Calculated properties

At the r2SCAN shifted to the HSE06 gap level, RuLiNa2F6 in P21/c, #14 shows an index of refraction at 589 nm along a principal axis tilted 3° from a of 1.53, a refractive index at 589 nm for light polarized along b of 1.54 and a RI at 589 nm (close to the ab-plane normal) of 1.55.

At the r2SCAN shifted to the HSE06 gap level, InBa2F8 in C2/m, #12 shows a refractive index at 589 nm for light polarized along b of 1.68, a refractive index (589 nm, 42° from c) of 1.96 and an index of refraction at 589 nm along a principal axis tilted 21° from a of 2.33.

According to r2SCAN shifted to the HSE06 gap, Hf2(AsO4)2(SO4) in Cc has an index of refraction at 589 nm along a principal axis tilted 49° from a of 1.65, a refractive index (589 nm, 14° from c) of 1.66 and a refractive index at 589 nm for light polarized along b of 1.66.

According to r2SCAN+rVV10 shifted to the HSE06 gap, Bi2ZnCs4 in C2221, #20 has a refractive index along the a axis at 589 nm of 3.03, a refractive index at 589 nm for light polarized along b of 2.95 and a real part of the refractive index for E ∥ c at 589 nm of 4.46.